crystal & space group & theory & remark & result \\
\hline
Zr2Ni6Rh & C2/m & DFT (r2SCAN) & - & energy above hull 39 meV/atom; cohesive energy 5.38 eV/atom; states at Fermi level 0.91 per eV per atom; unenhanced Sommerfeld coefficient 19.17 mJ/(mol K²); density 8.92 g/cm³ \\
non-crystalline Zr66Pd21N13 & - & DFT (r2SCAN) & a learned potential made the glass & vibrational entropy at 300 K 4.16 k_B per atom; zero-point energy 33.5 meV/atom \\
C4H4CuN4O6 & Pmna & r2SCAN+rVV10 & - & vibrational entropy (50 K) 36 J/(mol K); vibrational entropy (100 K) 97 J/(mol K); vibrational entropy (200 K) 198 J/(mol K); vibrational entropy (298 K) 277 J/(mol K); vibrational entropy (600 K) 471 J/(mol K); vibrational entropy (1000 K) 661 J/(mol K) \\
Cu3TeF8 & C222 & PBEsol+DMFT & - & electronic heat capacity coefficient γ 45.34 mJ/(mol K²) \\
Fe4LaCaSi4 & P4/mmm & PBEsol+DMFT & - & electronic heat capacity coefficient γ 30.35 mJ/(mol K²) \\
Sc5TeSe5 & C2/m & DFT (r2SCAN) & - & energy above hull 70 meV/atom; cohesive energy 4.97 eV/atom; states at Fermi level 0.46 per eV per atom; unenhanced Sommerfeld coefficient 12.0 mJ/(mol K²); density 4.92 g/cm³; formation energy with spin-orbit coupling -1.783 eV/atom \\
ZrHfCCl2 & P3m1 & r2SCAN+rVV10 & - & energy above hull 0.0 meV/atom; cohesive energy 6.36 eV/atom; states at Fermi level 0.26 per eV per atom; unenhanced Sommerfeld coefficient 3.00 mJ/(mol K²); density 6.50 g/cm³; formation energy with spin-orbit coupling -1.760 eV/atom \\
MoTa2Se4Te2 & P3m1 & PBEsol+DMFT & - & electronic heat capacity coefficient γ 14.742 mJ/(mol K²) \\
Cs2Ba3Cu2Sb2S10 & C2/m & r2SCAN+rVV10 & - & vibrational entropy (50 K) 124 J/(mol K); vibrational entropy (100 K) 302 J/(mol K); vibrational entropy (200 K) 560 J/(mol K); vibrational entropy (298 K) 732 J/(mol K); vibrational entropy (600 K) 1053 J/(mol K); vibrational entropy (1000 K) 1292 J/(mol K) \\
BiInMg14 & P-6m2 & DFT (r2SCAN) & - & energy above hull 39 meV/atom; cohesive energy 1.83 eV/atom; states at Fermi level 0.35 per eV per atom; unenhanced Sommerfeld coefficient 13.4 mJ/(mol K²); density 3.01 g/cm³; formation energy with spin-orbit coupling -0.034 eV/atom \\
Ga2Ir2Ba & Fddd & DFT (r2SCAN) & - & energy above hull 0.0 meV/atom; cohesive energy 5.04 eV/atom; states at Fermi level 0.05 per eV per atom; unenhanced Sommerfeld coefficient 0.60 mJ/(mol K²); density 10.17 g/cm³; formation energy with spin-orbit coupling -0.625 eV/atom \\
Ba(NO3)Cl & Pnma & DFT (r2SCAN) & - & isochoric heat capacity (50 K) 40.2 J/(mol K); isochoric heat capacity (100 K) 74.4 J/(mol K); isochoric heat capacity (200 K) 95.4 J/(mol K); isochoric heat capacity (298 K) 107.4 J/(mol K); isochoric heat capacity (600 K) 129.6 J/(mol K); isochoric heat capacity (1000 K) 141.0 J/(mol K) \\
CrHfN & P4/nmm & PBEsol+DMFT & - & electronic heat capacity coefficient γ 5.256 mJ/(mol K²) \\
TiZr4Hf2 & C2/m & DFT (r2SCAN) & - & energy above hull 117 meV/atom; cohesive energy 5.65 eV/atom; states at Fermi level 1.37 per eV per atom; unenhanced Sommerfeld coefficient 22.54 mJ/(mol K²); density 8.20 g/cm³; formation energy with spin-orbit coupling 0.089 eV/atom \\
Ag2Y & I4/mmm & DFT (r2SCAN) & - & vibrational entropy (50 K) 21.0 J/(mol K); vibrational entropy (100 K) 56.1 J/(mol K); vibrational entropy (200 K) 102.3 J/(mol K); vibrational entropy (298 K) 131.1 J/(mol K); vibrational entropy (600 K) 182.7 J/(mol K); vibrational entropy (1000 K) 220.8 J/(mol K) \\
Ti2CuH2 & I4/mmm & DFT (r2SCAN) & - & energy above hull 53 meV/atom; cohesive energy 3.92 eV/atom; states at Fermi level 0.48 per eV per atom; unenhanced Sommerfeld coefficient 5.70 mJ/(mol K²); density 5.36 g/cm³ \\
Pt3Cu3Te8 & R-3m & r2SCAN+rVV10 & - & energy above hull 66 meV/atom; cohesive energy 3.86 eV/atom; states at Fermi level 0.53 per eV per atom; unenhanced Sommerfeld coefficient 17.4 mJ/(mol K²); density 8.73 g/cm³; formation energy with spin-orbit coupling -0.219 eV/atom \\
SrMgAsF & P4/nmm & DFT (r2SCAN) & - & isochoric heat capacity (50 K) 24.0 J/(mol K); isochoric heat capacity (100 K) 56.8 J/(mol K); isochoric heat capacity (200 K) 84.0 J/(mol K); isochoric heat capacity (298 K) 92.0 J/(mol K); isochoric heat capacity (600 K) 97.6 J/(mol K); isochoric heat capacity (1000 K) 99.2 J/(mol K) \\
Nb6FeAs2 & P-62m & DFT (r2SCAN) & - & energy above hull 65 meV/atom; cohesive energy 5.83 eV/atom; states at Fermi level 0.67 per eV per atom; unenhanced Sommerfeld coefficient 14.22 mJ/(mol K²); density 8.50 g/cm³ \\
Sr3Ca2YTe6 & C2/m & r2SCAN+rVV10 & - & energy above hull 22 meV/atom; cohesive energy 4.37 eV/atom; states at Fermi level 0.23 per eV per atom; unenhanced Sommerfeld coefficient 6.4 mJ/(mol K²); density 4.94 g/cm³; formation energy with spin-orbit coupling -1.895 eV/atom \\
Ta9Co2S6 & P-62m & DFT (r2SCAN) & - & energy above hull 0.0 meV/atom; cohesive energy 6.64 eV/atom; states at Fermi level 0.39 per eV per atom; unenhanced Sommerfeld coefficient 15.8 mJ/(mol K²); density 10.63 g/cm³; formation energy with spin-orbit coupling -0.828 eV/atom \\
CaPdGa4 & Cmcm & DFT (r2SCAN) & - & energy above hull 45 meV/atom; cohesive energy 3.44 eV/atom; states at Fermi level 0.30 per eV per atom; unenhanced Sommerfeld coefficient 4.26 mJ/(mol K²); density 6.39 g/cm³ \\
NbPt4Zn3 & P4/mmm & DFT (r2SCAN) & - & energy above hull 10 meV/atom; cohesive energy 4.85 eV/atom; states at Fermi level 0.29 per eV per atom; unenhanced Sommerfeld coefficient 5.52 mJ/(mol K²); density 15.13 g/cm³; formation energy with spin-orbit coupling -0.633 eV/atom \\
Cr3K4Cl10 & I4/mmm & r2SCAN+U+rVV10 & - & energy above hull 25 meV/atom; states at Fermi level 0.13 per eV per atom; unenhanced Sommerfeld coefficient 5.3 mJ/(mol K²); density 2.62 g/cm³ \\